Simulation summary

| formula | symmetry | functional | result |
|---|---|---|---|
| ordered CdSe0.5S0.5 | Cm, #8 | PET-OMAD-S (machine-learned potential) | mean linear thermal expansion coefficient at 300 K 3.795 10⁻⁶/K; mean Grüneisen parameter at 300 K 0.423; heat capacity at constant pressure at 300 K 47.36 J/(mol K); entropy at 298.15 K 80.18 J/(mol K) |
| Ni2Sc | Fd-3m, #227 | PET-OMAD-S (machine-learned potential) | lowest optical phonon at the zone centre (negative if imaginary) 110.3 cm⁻¹; mean linear thermal expansion coefficient at 300 K 12.39 10⁻⁶/K; mean Grüneisen parameter at 300 K 1.857; heat capacity at constant pressure at 300 K 70.80 J/(mol K); entropy at 298.15 K 88.95 J/(mol K) |
| AlB3P4 | P-43m | PET-OMAD-S (machine-learned potential) | mean linear thermal expansion coefficient at 300 K 3.559 10⁻⁶/K; mean Grüneisen parameter at 300 K 0.680; heat capacity at constant pressure at 300 K 137.60 J/(mol K); entropy at 298.15 K 110.72 J/(mol K) |
| Li7AsSe2 | I4/mmm, #139 | r2SCAN+rVV10, harmonic | ratio of the lowest phonon gap's upper edge to its lower (1 if there is no gap) by r2SCAN 1; zero-point energy by r2SCAN 48.2 meV per atom; vibrational entropy at 298 K by r2SCAN 248 J/(mol K); harmonic heat capacity at 298 K by r2SCAN 215 J/(mol K) |